Computed values

With r²SCAN, we obtain for solid Pd8Al21 a volume change on forming from the elements of -0.810 %, a heat of formation of -1569 kJ/mol, an energy above competing phases of -5.5 kJ/mol, a Young's modulus of 154 GPa, a bulk modulus of 125 GPa and a shear modulus of 59 GPa.

With r²SCAN, we obtain for Pt7Zn12 with 5 of 24 Zn atoms replaced by Bi (remark: it fails the test of stability) a volume change on forming from the elements of -4.44 %, a heat of formation of -0.391 eV/atom and an energy above competing phases of 0.11 eV/atom.

Calculations on Ni3Sn4 with Pb on 6 of 12 Sn sites with r²SCAN (remark: it fails the test of stability) yield a volume change on forming from the elements of -10.8 %, a heat of formation of -0.0650 eV/atom and an energy above competing phases of 0.12 eV/atom.

Calculations on the AuAl2-based alloy with site fractions of 3/7 Pt on the Au sublattice and 4/14 Sb on the Al sublattice with r²SCAN (remark: it fails the test of stability) yield a volume change on forming from the elements of 3.82 %, a heat of formation of -0.4945 eV/atom and an energy above competing phases of 0.0929 eV/atom.

Calculations on Cu5Sn4 with Ag on 2 of 15 Cu sites with r²SCAN yield a volume change on forming from the elements of -4.82 %, a heat of formation of -0.0113 eV/atom and an energy above competing phases of 0.035 eV/atom.

Calculations on Ag3In with 3 of 15 Ag atoms replaced by Fe with r²SCAN (remark: it fails the test of stability) yield a volume change on forming from the elements of -5.70 %, a heat of formation of 0.0676 eV/atom and an energy above competing phases of 0.11 eV/atom.

Calculations on Ag9In4 with r²SCAN yield a volume change on forming from the elements of -6.21 %, a heat of formation of -70.3 kJ/mol, an energy above competing phases of -18.3 kJ/mol, a Young's modulus of 99.800 GPa, a bulk modulus of 88.3 GPa and a shear modulus of 38.0 GPa.

Calculations on PtAl with 2 of 12 Al atoms replaced by In with r²SCAN yield a volume change on forming from the elements of -8.20 %, a heat of formation of -0.988 eV/atom and an energy above competing phases of 0.036 eV/atom.

With r²SCAN, we obtain for AgIn with Au on 2 of 10 Ag sites and Zn on 2 of 10 In sites (remark: it fails the test of stability) a volume change on forming from the elements of -0.555 %, a heat of formation of -0.0530 eV/atom and an energy above competing phases of 0.076 eV/atom.

With r²SCAN, we obtain for solid Pt2Al a volume change on forming from the elements of -5.70 %, a heat of formation of -262.2 kJ/mol and an energy above competing phases of -6.0 kJ/mol.

With r²SCAN, we obtain for solid Pt3In7 a volume change on forming from the elements of -6.64 %, a heat of formation of -517.8 kJ/mol, an energy above competing phases of 10.2 kJ/mol, a Young's modulus of 134.100 GPa, a bulk modulus of 103.5 GPa and a shear modulus of 52.2 GPa.

Calculations on the Cu5Sn4-based alloy with site fractions of 2/15 Pd on the Cu sublattice and 2/12 Zn on the Sn sublattice with r²SCAN yield a volume change on forming from the elements of -5.00 %, a heat of formation of -0.1145 eV/atom and an energy above competing phases of 0.0177 eV/atom.

With r²SCAN, we obtain for solid Pd3Pb a volume change on forming from the elements of -11.14 %, a heat of formation of -126.12 kJ/mol, an energy above competing phases of -48.56 kJ/mol, a Young's modulus of 130.500 GPa, a bulk modulus of 145.2 GPa and a shear modulus of 48.3 GPa.

Calculations on solid AuSb2 with r²SCAN yield a volume change on forming from the elements of -5.36 %, a heat of formation of -17.31 kJ/mol, an energy above competing phases of -17.4 kJ/mol, a Young's modulus of 79.9 GPa, a bulk modulus of 81 GPa and a shear modulus of 30 GPa.

With r²SCAN, we obtain for Pd2Al with Au on 6 of 16 Pd sites and Sb on 2 of 8 Al sites a volume change on forming from the elements of -7.24 %, a heat of formation of -0.546 eV/atom and an energy above competing phases of 0.047 eV/atom.

With r²SCAN, we obtain for solid Pd2Al3 a volume change on forming from the elements of 2.44 %, a heat of formation of -390.5 kJ/mol, an energy above competing phases of -20.5 kJ/mol, a Young's modulus of 189 GPa, a bulk modulus of 141 GPa and a shear modulus of 74 GPa.

With r²SCAN, we obtain for Cu10Sn3 with Co on 10 of 20 Cu sites and Zn on 2 of 6 Sn sites (remark: it fails the test of stability) a volume change on forming from the elements of -6.05 %, a heat of formation of 0.0933 eV/atom and an energy above competing phases of 0.12 eV/atom.

Calculations on the CoSn3-based alloy with site fractions of 4/8 Pt on the Co sublattice and 10/24 In on the Sn sublattice with r²SCAN yield a volume change on forming from the elements of -4.69 %, a heat of formation of -0.192 eV/atom and an energy above competing phases of 0.039 eV/atom.

Calculations on the AuZn-based alloy with site fractions of 5/10 Pd on the Au sublattice and 2/10 Ga on the Zn sublattice with r²SCAN yield a volume change on forming from the elements of -5.55 %, a heat of formation of -0.4003 eV/atom and an energy above competing phases of 0.0235 eV/atom.

Calculations on Ni2In3 with Cu on 1 of 8 Ni sites and Sn on 4 of 12 In sites with r²SCAN yield a volume change on forming from the elements of -11.5 %, a heat of formation of -0.164 eV/atom and an energy above competing phases of 0.041 eV/atom.

Calculations on CuBi with r²SCAN yield a volume change on forming from the elements of -6.84 %, a heat of formation of 16.32 kJ/mol, an energy above competing phases of 16.32 kJ/mol, a Young's modulus of 28.600 GPa, a bulk modulus of 35.7 GPa and a shear modulus of 10.5 GPa.

Calculations on Ni13In9 with Pt on 5 of 13 Ni sites and Al on 4 of 9 In sites with r²SCAN yield a volume change on forming from the elements of -10.2 %, a heat of formation of -0.503 eV/atom and an energy above competing phases of 0.074 eV/atom.

With r²SCAN, we obtain for Ni3Sn2 with 5 of 12 Ni atoms replaced by Pt a volume change on forming from the elements of -11.64 %, a heat of formation of -0.4072 eV/atom and an energy above competing phases of 0.0272 eV/atom.

Calculations on solid Pt8Al21 with r²SCAN yield a volume change on forming from the elements of -1.70 %, a heat of formation of -2265 kJ/mol, an energy above competing phases of -28.4 kJ/mol, a Young's modulus of 184 GPa, a bulk modulus of 146 GPa and a shear modulus of 71 GPa.

Calculations on Au5Sn with Ga on 1 of 4 Sn sites with r²SCAN yield a volume change on forming from the elements of -3.89 %, a heat of formation of -0.0298 eV/atom and an energy above competing phases of 0.0365 eV/atom.

With r²SCAN, we obtain for CuSn with 2 of 10 Sn atoms replaced by Zn (remark: it fails the test of stability) a volume change on forming from the elements of -2.12 %, a heat of formation of -0.00799 eV/atom and an energy above competing phases of 0.055 eV/atom.

With r²SCAN, we obtain for Cu11Sb3 a volume change on forming from the elements of -11.33 %, a heat of formation of 114.8 kJ/mol, an energy above competing phases of 114.8 kJ/mol, a Young's modulus of 102.700 GPa, a bulk modulus of 119.0 GPa and a shear modulus of 37.8 GPa.

With r²SCAN, we obtain for PdZn with 4 of 10 Pd atoms replaced by Fe (remark: it fails the test of stability) a volume change on forming from the elements of -3.02 %, a heat of formation of -0.294 eV/atom and an energy above competing phases of 0.069 eV/atom.

With r²SCAN, we obtain for the Cu5Sn4-based alloy with site fractions of 6/15 Ni on the Cu sublattice and 6/12 In on the Sn sublattice a volume change on forming from the elements of -7.95 %, a heat of formation of -0.136 eV/atom and an energy above competing phases of 0.0079 eV/atom.

Calculations on AuSn with 5 of 10 Sn atoms replaced by Zn with r²SCAN yield a volume change on forming from the elements of 4.51 %, a heat of formation of -0.167 eV/atom and an energy above competing phases of 0.040 eV/atom.

Calculations on Au3In2 with 6 of 12 Au atoms replaced by Cu with r²SCAN (remark: it fails the test of stability) yield a volume change on forming from the elements of -1.36 %, a heat of formation of -0.122 eV/atom and an energy above competing phases of 0.082 eV/atom.

With r²SCAN, we obtain for the Cu10Sn3-based alloy with site fractions of 10/20 Pd on the Cu sublattice and 1/6 Al on the Sn sublattice (remark: it fails the test of stability) a volume change on forming from the elements of -7.27 %, a heat of formation of -0.3170 eV/atom and an energy above competing phases of 0.0683 eV/atom.